Calculated properties

[PBE+D3] Sn3Ge8C [Pm]: volume of the conventional unit cell (Z = 1) = 293.5 Å³